DFT results

Calculations on Na2Ba(SeO3)2 (P-1) with r2SCAN yield an electron mass (at 4° from a) of 1.0 m_e, an electron mass (at 3° from the normal to the ac plane) of 1.5 m_e and an electron mass (at 4° from the normal to the ab plane) of 3.5 m_e. With r2SCAN, we obtain for monoclinic FrCaAsO4 (P2_1/m, no. 11) an electron mass (at 7° from the normal to the bc plane) of 0.41 m_e, an electron mass (along b) of 0.42 m_e and an electron mass (at 7° from c) of 0.43 m_e. With r2SCAN, we obtain for triclinic Sn2Si2O7 (P-1, no. 2) an electron mass (at 31° from [1−1−1]) of 1.2 m_e, an electron mass (at 13° from [111]) of 2.0 m_e and an electron mass (at 23° from the normal to the ac plane) of 6.0 m_e. Calculations on tetragonal PmTeCl (P4/nmm, no. 129) with r2SCAN+rVV10 yield an electron mass (in the ab plane) of 0.30 m_e and an electron mass (along c) of 0.81 m_e.